Calculated properties

With r2SCAN with independent particles and HSE06's gap, where absorption reaches 1 per μm, we obtain for Hg2TaNbO6 (P3, No. 143) (remark: by direct transitions alone, 0.36 eV above the indirect gap) an absorption onset (α = 1 μm⁻¹) of 3.60 eV.